Crystal, Symmetry, Theory, Result
Mn₂Co₂Al₇, "C2/m, #12", DFT (r2SCAN), elastic constant (C46) 11.0 GPa
Fe(PO₄)F, "C2/c, #15", r2SCAN+U, elastic constant (C11) 124 GPa; elastic constant (C12) 8.1 GPa; elastic constant (C13) 46.0 GPa; elastic constant (C22) 18.4 GPa; elastic constant (C23) 2.8 GPa; elastic constant (C33) 130 GPa
Zr₂NiRuSb₂, "I-42d, #122", DFT (r2SCAN), elastic constant (C11) 249 GPa; elastic constant (C12) 88.8 GPa; elastic constant (C13) 88.8 GPa; elastic constant (C33) 247 GPa; elastic constant (C44) 69.6 GPa; elastic constant (C66) 69.0 GPa
Ba5Ru2O9Br2, P63/mmc, DFT (r2SCAN), elastic constant (C11) 103 GPa; elastic constant (C12) 35.2 GPa; elastic constant (C13) 26.2 GPa; elastic constant (C33) 84.6 GPa; elastic constant (C44) 13.4 GPa
Y₆NiSb₂, "P-62m, #189", r2SCAN+rVV10, elastic constant (C11) 117 GPa; elastic constant (C12) 42.7 GPa; elastic constant (C13) 43.5 GPa; elastic constant (C33) 102 GPa; elastic constant (C44) 48.2 GPa
Sr7Re4O19, C2/m, DFT (r2SCAN), elastic constant (C44) 60.4 GPa; elastic constant (C55) 69.7 GPa; elastic constant (C66) 41.0 GPa; elastic constant (C15) -0.5 GPa; elastic constant (C25) -6.4 GPa; elastic constant (C35) 2.2 GPa
AgAu2Al2, P-1, DFT (r2SCAN), elastic constant (C11) 156 GPa; elastic constant (C12) 95.0 GPa; elastic constant (C13) 75.6 GPa; elastic constant (C22) 189 GPa; elastic constant (C23) 102 GPa; elastic constant (C33) 150 GPa
hydrohalite (NaCl·2H₂O), -, r2SCAN+rVV10, elastic constant (C44) 9.8 GPa; elastic constant (C55) 6.8 GPa; elastic constant (C66) 6.6 GPa; elastic constant (C15) 1.4 GPa; elastic constant (C25) 3.2 GPa; elastic constant (C35) -0.3 GPa